RhAl2 in Fm-3m, No. 225 by r²SCAN => volume of the conventional unit cell 197.8 Å³, number of formula units Z 4